{"formula": "cubic IrPS", "sg": "P213, cubic", "xc": "r2SCAN", "cell volume (12 atoms) [Å³]": 182.1, "volume per atom [Å³]": 15.17}
{"formula": "monoclinic Sr3ScInSb4", "sg": "P2/m, monoclinic", "xc": "r2SCAN", "unit cell volume (Z = 2) [Å³]": 628.4, "volume per atom [Å³]": 34.91}
{"formula": "rhombohedral Pb3Sn2S4Se", "sg": "R3m, rhombohedral", "xc": "r2SCAN", "cell volume V (hexagonal axes, 30 atoms) [Å³]": 790.6}
{"formula": "Ru2NiAl3", "sg": "P4/mmm", "xc": "optB88-vdW", "cell volume V [Å³]": 78.55, "number of formula units Z": 1}
{"formula": "rocksalt LaSe", "xc": "PET-MAD (a learned potential that was trained on r²SCAN), at its own relaxed structure and not DFT's", "unit cell volume (8 atoms) [Å³]": 227.1, "volume per atom [Å³]": 28.39}
{"formula": "tetragonal FePdPt2", "sg": "P4/mmm, tetragonal", "xc": "PBEsol", "cell volume V (4 atoms) [Å³]": 56.92, "volume per atom [Å³]": 14.23}
{"formula": "TaRh6Pt5", "sg": "Cmmm", "xc": "r2SCAN", "cell volume V (Z = 2) [Å³]": 350.9, "volume per atom [Å³]": 14.62}
{"formula": "Nb6AsP5", "sg": "C2", "xc": "PBE", "unit cell volume [Å³]": 390.0, "number of formula units Z": 2}
{"formula": "RuGe2", "sg": "I4/mcm", "xc": "HSE06", "volume of the unit cell [Å³]": 183.3, "number of formula units Z": 4, "volume per atom [Å³]": 15.27}
{"formula": "monoclinic AsSF", "sg": "P21, monoclinic", "xc": "rVV10", "cell volume V [Å³]": 116.8, "number of atoms in the cell": 6}
{"formula": "orthorhombic FePt2Ni", "sg": "Pmmm, orthorhombic", "xc": "PET-OMat-S (machine-learned potential)", "unit-cell volume [Å³]": 52.65, "number of formula units Z": 1, "volume per atom [Å³]": 13.16}
{"formula": "rhombohedral CdZrN2", "sg": "R-3m, rhombohedral", "xc": "AM05", "unit cell volume (hexagonal axes) [Å³]": 152.1, "number of atoms in the cell": 12}